Computed values

1. tetragonal Mn₂Au(001) on orthorhombic BaBr₂(100), coincidence cell 2: r2SCAN+rVV10 (remark: this method failed a lab check: work of separation) work of separation 0.583 J/m²
2. RhPtZnIn (Pmmm): PBEsol density of states within about 0.2 eV of the Fermi level 0.262 states/eV per atom, mean Fermi velocity 6.388 10⁵ m/s, shear modulus (Hill average) 70.49 GPa, Young's modulus (Hill average) 187.6 GPa, Drude plasma energy (mean over directions) 5.086 eV, resistivity times mean free path, ρλ (mean over directions) 15.33 10⁻¹⁶ Ω m²
3. LiYSc₄S₈ (R3m): r2SCAN with spin–orbit coupling valence split off energy 0.082 eV, valence spin splitting 0.00 meV, conduction spin splitting 0.00 meV
4. Rh₅SnSi (P4/mmm): r2SCAN unscreened plasma energy of free electrons 4.58 eV, least unscreened plasma energy over polarisations 4.52 eV, lowest plasmon 17.29 eV, plasmonic quality −ε1/ε2 at 633 nm 0.29, sunlight absorbed by an opaque piece 34 %, daylight through a 10 nm film 21 %
5. AlRhF₆ (R-3), uniaxial strain ε = -3% along [1-100]: PBEsol static dielectric constant 5.4
6. Rb₂PdI₃Br (Amm2): r2SCAN with spin–orbit coupling valence spin splitting 7 meV, valence spin splitting coefficient α 0.15 eV Å, conduction spin splitting 0.00 meV
7. VN (P-62m), in the TiN lattice: HSE06 lowest optical phonon at the zone centre (negative if imaginary) 215.3 cm⁻¹
8. Fr₂Te (Fm-3m): r2SCAN+rVV10 energy above hull 24 meV/atom, density 5.23 g/cm³, formation energy with spin-orbit coupling -1.159 eV/atom